DFT (r2SCAN) gives a neutral Vac_{Ta} center (site 2 of 5) in Ta5NbC3 [P1, No. 1] (36-atom cell) a N(E) within ~0.4 eV of E_F of 0.371 states/eV per atom.
RPBE gives Mo3Ru [Fm-3m, No. 225] a N(E) within ~0.4 eV of E_F of 1.371 states/eV per atom.
DFT (PBEsol) predicts that a neutral Vac_{Hf} center in HfZrTiN3 [I4mm, No. 107] (30-atom cell) has a N(E) within ~0.4 eV of E_F of 0.289 states/eV per atom.
DFT (PBEsol) predicts that RuRh3 [Pm-3m, No. 221] has a N(E) within ~0.4 eV of E_F of 1.231 states/eV per atom, a Voigt–Reuss–Hill shear modulus of 190.0 GPa, a Hill-averaged Young's modulus of 473.2 GPa, a highest Gamma-point phonon wavenumber of the calculated cell of 223.9 1/cm, a ΔH_mix from the Fm-3m end members Rh and Ru of 6.213 meV atom⁻¹ and a Hill-averaged Poisson ratio of 0.245.
revTPSS gives ordered Na0.5Li0.5FeAs [P4mm, No. 99] a N(E) within ~0.4 eV of E_F of 0.599 states/eV per atom.
DFT (PBE) gives rock-salt SnSb [Fm-3m] a N(E) within ~0.4 eV of E_F of 0.518 states/eV per atom.
DFT (LDA) predicts that face-centered cubic palladium (remark: doubtful) has a N(E) within ~0.4 eV of E_F of 1.576 states/eV per atom.
DFT (PBE) predicts that ordered Nb0.5Ta0.5Si2 [F222, No. 22] has a N(E) within ~0.4 eV of E_F of 0.316 states/eV per atom.
PW91 gives B1 tantalum(IV) carbide (remark: doubtful) a N(E) within ~0.4 eV of E_F of 0.303 states/eV per atom.
revPBE predicts that TiSiRu2 [P4/mmm, No. 123] has a N(E) within ~0.4 eV of E_F of 0.102 states/eV per atom.
rev-vdW-DF2 gives WMoSi4 [Cmme] a N(E) within ~0.4 eV of E_F of 0.129 states/eV per atom.
DFT (PBEsol) gives PdPtSi2 [Pmn2_1, No. 31] (2 + 2 superlattice) (remark: doubtful: differences from other cells or methods may come from unequal k-meshes, smearings or other settings) a N(E) within ~0.4 eV of E_F of 0.252 states/eV per atom.
vdW-DF-C09 gives NbW2MoS8 [P3m1, No. 156] (remark: doubtful) a N(E) within ~0.4 eV of E_F of 0.187 states/eV per atom.
DFT (PBE) gives CoNiB2 [Amm2] (remark: doubtful: the average over energy may be far from the value at the Fermi level itself, and can even change the other way) a N(E) within ~0.4 eV of E_F of 0.472 states/eV per atom.
DFT (r2SCAN) predicts that B substituting for C (next to 2 Hf and 4 Ta) in HfTa3C4 [Pm-3m] (1 in 16) (remark: doubtful) has a N(E) within ~0.4 eV of E_F of 0.288 states/eV per atom.
GFN1-xTB (tight binding) gives titanium(IV) selenide [Pbcn, No. 60] (remark: doubtful: it relaxed to a cell whose proportions differ from the given one's by over 8%) a N(E) within ~0.4 eV of E_F of 1.704 states/eV per atom.
DFT (PBEsol) gives Mg2AgPdSb2 [P-4m2, No. 115] (remark: doubtful) a N(E) within ~0.4 eV of E_F of 0.316 states/eV per atom.
vdW-DF-cx gives Cu substituting for Mn in Mn2AlB2 MAB phase [Cmmm] (1 in 10) a N(E) within ~0.4 eV of E_F of 0.491 states/eV per atom, a spin polarization near the Fermi level of 13.81 %, a net spin magnetic moment per cell of 2.134 μB and a maximum site-projected spin moment of 0.520 μB.
DFT (LDA) gives AlAg [P4/mmm, No. 123] a N(E) within ~0.4 eV of E_F of 0.358 states/eV per atom and a ΔH_mix from the Fm-3m end members Al and Ag of -51.88 meV atom⁻¹.
DFT (LDA) gives a N_{C} center (site 4 of 4) in ordered SnSi1.5Ge0.5C2 [Cm, No. 8] (1 in 12) a N(E) within ~0.4 eV of E_F of 0.155 states/eV per atom.
DFT (r2SCAN) predicts that Mn5Si3 [P6_3/mcm, No. 193] has a N(E) within ~0.4 eV of E_F of 0.936 states/eV per atom.
DFT (PBE) predicts that an Al_{Ga} center in Li3Ga2 [R-3m, No. 166] (1 in 14) has a N(E) within ~0.4 eV of E_F of 0.179 states/eV per atom.
PW91 predicts that Si2GeC [P-4m2, No. 115] has a N(E) within ~0.4 eV of E_F of 0.173 states/eV per atom.
DFT (r2SCAN) gives Hf2TaNbN4 [P3m1] a N(E) within ~0.4 eV of E_F of 0.242 states/eV per atom.